Computed values

Crystal  Space group  Theory  Calculated energy gap [eV]
monoclinic Y-Sc-Au-Sn compound YScAu₂Sn₂  Pm  DFT-r2SCAN  0.17